{"formula": "ThCr2Si2-type LaCo2Si2", "sg": "I4/mmm", "xc": "r²SCAN", "% change in a per 1% change in cell volume": 0.24, "Δc/c (%) per 1% ΔV/V": 0.52}